Computed values

DFT (r2SCAN) gives rubidium manganese hydride (Rb3Mn2H9) (space group R-3c, rhombohedral) an energy above the convex hull of 7 meV atom⁻¹, a cohesive energy of 2.32 eV per atom and a density of 2.76 g/cm3. DFT (r2SCAN) predicts that strontium lanthanum copper sulfide (SrLaCuS3) (space group Cmcm, orthorhombic) has an energy above the convex hull of 33 meV atom⁻¹, a cohesive energy of 5.03 eV per atom and a density of 4.49 g/cm3. r2SCAN+U gives Fe3CrSb2(PO4)6 (space group R3, rhombohedral) an energy above the convex hull of 41 meV atom⁻¹, a density of 3.65 g/cm3 and an E_form (SOC) of -2.175 eV per atom. r2SCAN+rVV10 predicts that Ca5PbTe6 (space group C2/m) has an energy above the convex hull of 11 meV atom⁻¹, a cohesive energy of 4.11 eV per atom, a density of 5.00 g/cm3 and an E_form (SOC) of -1.651 eV per atom.